* MnVO4 in I41md: r2SCAN+rVV10 conventional cell volume (Z = 4) 227.0 Å³, volume per atom 9.460 Å³